Computed values

| Formula | Symmetry | Method | Result |
|---|---|---|---|
| HfNi2Sb | P63/mmc | r2SCAN meta-GGA | volume of the unit cell 124.4 Å³; number of formula units Z 2 |
| FeHf2NbO8 | Cmm2 | PET-OMat-S (machine-learned potential) | volume of the unit cell (24 atoms) 292.2 Å³; volume per atom 12.17 Å³ |
| Ag4BrCl3 | Amm2 | mBEEF | volume of the unit cell 487.3 Å³; number of formula units Z 2 |
| Br2Pb2Te | C2/m | rVV10 | volume of the unit cell (10 atoms) 356.2 Å³; volume per atom 35.62 Å³ |
| As2BaPt2Sr | P63/mmc | r2SCAN meta-GGA | volume of the unit cell 298.1 Å³; number of formula units Z 2 |
| BeBiO3 | R3 | MACE-MPA-0+D3(BJ) (machine-learned potential) | volume of the unit cell (hexagonal axes, Z = 6) 357.8 Å³ |
| C2OZr6 | P42/mnm | CHGNet 0.3.0 (machine-learned potential) | volume of the unit cell 303.9 Å³; number of formula units Z 2 |
| ordered ZnS0.25Te0.75 | Pmm2 | MS0 | volume of the unit cell 207.4 Å³; number of atoms in the cell 8 |